With r2SCAN meta-GGA, we obtain for Sc3Bi [I4/mmm] an average interband contribution to Im(ε) in the 800–2500 nm range of 28.